DFT results

Calculations on amorphous Al63P30Si7 oxide with r2SCAN+rVV10 (remark: a learned potential made the glass) yield a harmonic heat capacity (500 K) of 0.983 J/(g K) and a harmonic heat capacity (600 K) of 1.04 J/(g K).
Calculations on a-Ge50Si8Se42 with r2SCAN+rVV10 (remark: a learned potential made the glass) yield a harmonic heat capacity (100 K) of 0.225 J/(g K), a harmonic heat capacity (150 K) of 0.275 J/(g K), a harmonic heat capacity (200 K) of 0.301 J/(g K), a harmonic heat capacity (250 K) of 0.316 J/(g K), a harmonic heat capacity (300 K) of 0.325 J/(g K) and a harmonic heat capacity (400 K) of 0.334 J/(g K).
With r2SCAN meta-GGA, we obtain for Co68Fe18B9Sc5 metallic glass (remark: a learned potential made the glass) a harmonic heat capacity (100 K) of 0.240 J/(g K), a harmonic heat capacity (150 K) of 0.327 J/(g K), a harmonic heat capacity (200 K) of 0.375 J/(g K), a harmonic heat capacity (250 K) of 0.402 J/(g K), a harmonic heat capacity (300 K) of 0.420 J/(g K) and a harmonic heat capacity (400 K) of 0.439 J/(g K).
Calculations on amorphous As41Ge28Te24Se7 with r2SCAN+rVV10 (remark: a learned potential made the glass) yield a harmonic heat capacity (500 K) of 0.281 J/(g K) and a harmonic heat capacity (600 K) of 0.283 J/(g K).
With r2SCAN meta-GGA, we obtain for W70Al30 metallic glass (remark: a learned potential made the glass; some cells are partly ordered) a harmonic heat capacity (100 K) of 0.110 J/(g K), a harmonic heat capacity (150 K) of 0.139 J/(g K), a harmonic heat capacity (200 K) of 0.154 J/(g K), a harmonic heat capacity (250 K) of 0.163 J/(g K), a harmonic heat capacity (300 K) of 0.168 J/(g K) and a harmonic heat capacity (400 K) of 0.174 J/(g K).